When ScMgIr4Ga2 (No. 123) is calculated with DFT-r2SCAN, the ε1 at 633 nm is 8.1 and the absorptive part ε2 of the complex permittivity for 633 nm light is 17. We ran r²SCAN+rVV10 with HSE06 band edges on monolayer PbI2 stacked on monolayer HfNI (remark: this method failed a lab check: barrier for holes) and found that its VBO (HfNI relative to PbI2) is 1.575 eV. When Ca3Ta2O8 (No. 88) is calculated with DFT-r2SCAN (remark: without LO-TO splitting), the highest phonon wavenumber at q = 0 (without LO–TO splitting) is 840 cm⁻¹. We ran r²SCAN+rVV10 on Fr3H2Br (No. 164) and found that its principal EFG component Vzz at the H site is -0.013 ×10²¹ V/m², its H quadrupolar asymmetry parameter ηQ is 0.00, its magnitude of the H quadrupole coupling constant is 0.0009 MHz, its highest nuclear quadrupole resonance frequency of hydrogen is 0.0007 MHz, its principal EFG component Vzz at the Br site is 2.11 ×10²¹ V/m² and its Br quadrupolar asymmetry parameter ηQ is 0.00.